DFT results

hexagonal InSr₃ (P6₃/m) by PBEsol → unit-cell volume 327.7 Å³, number of atoms in the cell 8